First-principles data

formula & theory & remark & result \\
\hline
HfSn/InP(100) Schottky junction & r2SCAN with HSE06 band edges & this method failed its lab check & p-type SBH 1.06 eV \\
amorphous B0.7Ba0.3O1.35 on GaN & r2SCAN with hybrid band edges & a learned potential made the glass & band offset VBM(semiconductor) − VBM(insulator) 1.639 eV \\
amorphous Si0.6Zn0.4O1.6 on a GaN substrate & r2SCAN with hybrid band edges & a learned potential made the glass & band offset VBM(semiconductor) − VBM(insulator) 1.56 eV \\
AlTa gate on amorphous ZrO2 & r2SCAN with HSE06 band edges & a learned potential made the glass; doubtful & p-type SBH 4.23 eV \\
amorphous Si0.5Ti0.5O1.22N0.52 on a 4H-SiC substrate & r2SCAN with hybrid band edges & a learned potential made the glass & band offset VBM(semiconductor) − VBM(insulator) 1.274 eV \\
crystalline Hf3TaN4 gate on amorphous HfO2, with 7 O/nm² at the interface & r2SCAN with HSE06 band edges & a learned potential made the glass; doubtful & p-type SBH 3.837 eV \\
amorphous Al0.6Hf0.4O1.7 on a 4H-SiC substrate & r2SCAN with hybrid band edges & a learned potential made the glass & band offset VBM(semiconductor) − VBM(insulator) 2.73 eV \\
crystalline Sr gate on amorphous HfSiO4 & r2SCAN with HSE06 band edges & a learned potential made the glass; doubtful & p-type SBH 5.213 eV \\